Simulation summary

Q: What does PBEsol give for tetragonal Zn2TiO4 (zinc titanium oxide) in I4/mmm, tetragonal?
A: The volume of the unit cell (Z = 2) is 153.5 Å³.

Task: estimate the HSE06 result for monoclinic Cu4B4TeSe7 in P2, monoclinic.
Answer: unit-cell volume 280.6 Å³, number of formula units Z 1 and volume per atom 17.54 Å³

Q: What does r2SCAN give for tetragonal intermetallic Hf4IrTl in P4/mmm, tetragonal?
A: The cell volume V (6 atoms) is 123.6 Å³.

Q: What does PBEsol give for monoclinic Sr2OBrI in C2/m, monoclinic?
A: The unit cell volume (20 atoms) is 641.6 Å³.

Task: estimate the SevenNet-0 (machine-learned potential) result for rhombohedral PdNi3GeSi3 in R3, rhombohedral.
Answer: unit cell volume (hexagonal axes, Z = 3) 300.7 Å³

Task: estimate the PBEsol result for orthorhombic ordered Ba0.5Sr0.5TiO3 in Imm2, orthorhombic.
Answer: unit-cell volume 244.9 Å³ and number of atoms in the cell 20

Task: estimate the r2SCAN result for B2 CoGa.
Answer: volume of the unit cell (2 atoms) 23.30 Å³

Task: estimate the MS1 result for monoclinic YScTl2Se4 (yttrium scandium thallium selenide) in P2/m, monoclinic.
Answer: unit cell volume (Z = 1) 224.5 Å³

Q: What does MACE-MPA-0 (machine-learned potential) give for orthorhombic TiVO4 (titanium vanadium oxide) in Cmmm, orthorhombic?
A: The volume of the unit cell (Z = 2) is 127.0 Å³.

Q: What does PBEsol give for tetragonal CrAlHfN3 (chromium aluminum hafnium nitride) in I4mm, tetragonal?
A: The cell volume is 115.5 Å³ and the number of atoms in the cell is 12.

Task: estimate the r²SCAN+rVV10 result for CaHfBr6 in R-3.
Answer: cell volume V (hexagonal axes) 737.3 Å³ and number of atoms in the cell 24

Q: What does rev-vdW-DF2 give for hexagonal KAuTe (potassium gold telluride) in P63/mmc, hexagonal?
A: The unit-cell volume (6 atoms) is 185.8 Å³.